Simulation summary

compound  symmetry  case  method  remark  calculated energy band gap [eV]  observed
PbLaO2I  Cmcm  -  HSE  -  3.74  -
potassium cadmium phosphide K4CdP2  R-3m  -  DD-r2SCANH with spin-orbit coupling  -  2.19  -
C  R-3m  at p = 2 GPa  HSE  -  0.00  C (diamond, Fd-3m): band gap 5.45 eV (undoped)
CsNdTa2O7  P4/mmm  -  HSE  4f levels left out  3.80  CsNdTa2O7 (phase not stated): band gap 4.4 eV (powder)
CdInIO6  P42nm  -  HSE06+D3  -  2.24  -
Ge3Se2Br2  C2/c  -  HSE  -  1.48  -
MgZnSi2O6  R3  -  HSE06@PBE  -  6.28  -
tin bromide SnBr2  Pbcn  -  HSE  -  2.63  SnBr2 (Pnma): band gap 3.4 eV
sodium lithium selenide NaLiSe  F-43m  -  HSE06@PBE  -  3.47  -
TiPN3  C2/c  -  r²SCAN  -  0.86  -
titanium molybdenum boride Ti4MoB2  Cmmm  -  r²SCAN  -  0.00  -
Ca2LuSbO6  R3  -  r2SCANh  -  5.32  -
alpha-MgH2  P42/mnm  -  DD-r2SCANH  -  6.16  -
YOI  P4/nmm  two-dimensional (2D) nanosheet, 1 ML  GGA-PBEsol  -  3.47  -
NaMgPO4  Pc  -  r2SCAN+rVV10  -  5.32  -
sodium copper sulfide Na2Cu4S3  C2/m  -1.2% equibiaxial strain in (010)  LDA  -  0.00  -
aluminum nitride AlN  -  +2.4% biaxial strain parallel to (0001), zero out-of-plane strain  HSE  -  4.92  unstrained AlN (2H, P63mc): band gap 6.2 eV (direct)
potassium sodium rhodium fluoride K2NaRhF6  Fm-3m  -  HSE  -  4.53  -
calcium mercury fluoride CaHg2F4  I4/mmm  -  r²SCAN  -  1.47  -
CuAu-ordered GaAlAs2  P-4m2  -2.4% uniaxial strain along [001]  GW (G0W0 from PBE)  -  1.70  -
thallium fluoride TlF  Pbcm  -  HSE  -  3.58  -
LiSO3F  C2/m  -  HSE  -  8.18  -
cesium silver gallium fluoride Cs2AgGaF6  Fm-3m  -  HSE  -  4.86  -
rock-salt SrSe  Fm-3m  +1.5% uniaxial strain along [001]  optB86b-vdW  -  2.17  unstrained SrSe (NaCl type, Fm-3m): band gap 3.81 eV (single crystal, 2 K, indirect, X conduction band to Gamma valence band)